Simulation summary

Calculations on La2MoSiO8 (space group P21/c) (at 600 K) with DFT (r2SCAN) yield a frequency at 50% cumulative lattice thermal conductivity for 100 nm grains of 56 cm-1 and a frequency at 90% cumulative lattice thermal conductivity for 100 nm grains of 384 cm-1.
Calculations on HgCdSe2 (space group Pmn21) (at 300 K) with r2SCAN+rVV10 yield a frequency at 50% cumulative lattice thermal conductivity for 100 nm grains of 45 cm-1 and a frequency at 90% cumulative lattice thermal conductivity for 100 nm grains of 92 cm-1.
Calculations on monoclinic Ga2VMoO6 (space group C2/c, No. 15) (300 K) with r2SCAN+U yield a frequency at 50% cumulative lattice thermal conductivity for 100 nm grains of 86 cm-1 and a frequency at 90% cumulative lattice thermal conductivity for 100 nm grains of 242 cm-1.
With r2SCAN+U+rVV10, we obtain for trigonal CsW3Cl9 (space group P-3, No. 147) (600 K) a frequency at 50% cumulative lattice thermal conductivity for 100 nm grains of 22 cm-1 and a frequency at 90% cumulative lattice thermal conductivity for 100 nm grains of 64 cm-1.